Simulation summary

LaGa5 [I4/mmm, tetragonal] / DFT-r2SCAN / La 5d projected DOS at the Fermi level (states/eV per La atom): 0.35 / La 4f projected DOS at the Fermi level (states/eV per La atom): 0.12 / Ga 4s projected DOS at the Fermi level (states/eV per Ga atom): 0.039 / Ga 4p projected DOS at the Fermi level (states/eV per Ga atom): 0.14
ScHf3Zr6 [C2/m, monoclinic] / DFT-r2SCAN / Sc 3d projected DOS at the Fermi level (states/eV per Sc atom): 0.49 / Hf 5d projected DOS at the Fermi level (states/eV per Hf atom): 0.85 / Zr 4d projected DOS at the Fermi level (states/eV per Zr atom): 0.81